- trigonal YSc2Ga3N6 (P3m1, no. 156): PET-OMAD-S (machine-learned potential) volume of the conventional unit cell 129.4 Å³, number of atoms in the cell 12
- trigonal Ti9GeS16 (P-3m1, no. 164): DFT-r2SCAN volume of the conventional unit cell 484.1 Å³, number of atoms in the cell 26
- monoclinic K3WBr2Cl6 (C2/m, no. 12): r2SCAN+U+rVV10 volume of the conventional unit cell 749.5 Å³, number of formula units Z 2
- AgSc2BiSe2 (I-4m2): DFT-r2SCAN volume of the conventional unit cell 366.2 Å³, number of atoms in the cell 12, volume per atom 30.52 Å³
- tetragonal C2HK5N4 (P4/ncc, no. 130): r2SCAN+rVV10 volume of the conventional unit cell 880.8 Å³, number of formula units Z 4
- C8H5NiS5 (P21): r2SCAN+D3(BJ) volume of the conventional unit cell 525.7 Å³, number of formula units Z 2
- cubic copper thiochromite (CuCr2S4) (Fd-3m, no. 227): SevenNet-0 (machine-learned potential) volume of the conventional unit cell 956.6 Å³, number of formula units Z 8
- monoclinic Ir4Mg4AlB (C2/m, no. 12): DFT-PBEsol volume of the conventional unit cell (20 atoms) 312.1 Å³, volume per atom 15.61 Å³
- orthorhombic Ba3AuBi3 (Imm2, no. 44): r2SCAN+rVV10 volume of the conventional unit cell 532.0 Å³, number of atoms in the cell 14
- Zn5S3Se2 (R3m): optB88-vdW volume of the conventional unit cell (hexagonal axes, 30 atoms) 638.1 Å³
- indium monoantimonide-I: PET-OMat-S (machine-learned potential) volume of the conventional unit cell 291.9 Å³, number of atoms in the cell 8, volume per atom 36.49 Å³
- orthorhombic LaAg5Cd7 (Imm2, no. 44): r2SCAN+rVV10 volume of the conventional unit cell 531.7 Å³, number of formula units Z 2
- ZB indium monophosphide: DFT-r2SCAN volume of the conventional unit cell (Z = 4) 206.1 Å³
- monoclinic HfO(OH)Cl (P21/m, no. 11): DFT-HSE06 volume of the conventional unit cell (Z = 2) 132.0 Å³
- hexagonal Ta2MoN3 (P-6m2, no. 187): DFT (LDA) volume of the conventional unit cell (Z = 1) 61.05 Å³
- YCuS2 (P2/m): DFT-r2SCAN volume of the conventional unit cell (8 atoms) 163.4 Å³
- triclinic Gd8Al7MoO24 (P-1, no. 2): DFT-r2SCAN volume of the conventional unit cell (40 atoms) 427.2 Å³, volume per atom 10.68 Å³
- cubic LiZrCoSi (F-43m, no. 216): MACE-MPA-0+D3(BJ) (machine-learned potential) volume of the conventional unit cell 203.8 Å³, number of formula units Z 4
- monoclinic Ga2S3 (Cc): DFT-PBE volume of the conventional unit cell 457.2 Å³, number of atoms in the cell 20, volume per atom 22.86 Å³
- rhombohedral AgYS2 (R-3m, no. 166): DFT-PBE volume of the conventional unit cell (hexagonal axes, Z = 3) 258.7 Å³, volume per atom 21.56 Å³
- monoclinic Ti5Ta4Nb (C2/m, no. 12): DFT-r2SCAN volume of the conventional unit cell 353.8 Å³, number of formula units Z 2
- orthorhombic cadmium aluminum oxide (CdAl2O4) (Cmcm, no. 63): SevenNet-l3i5 (machine-learned potential) volume of the conventional unit cell (28 atoms) 275.3 Å³, volume per atom 9.832 Å³
- tetragonal Ca2RhAgN (P4/mmm, no. 123): DFT-HSE06 volume of the conventional unit cell 96.98 Å³, number of formula units Z 1
- La2InCuSi2 (P-6m2): r2SCAN+D4 volume of the conventional unit cell 140.5 Å³, number of atoms in the cell 6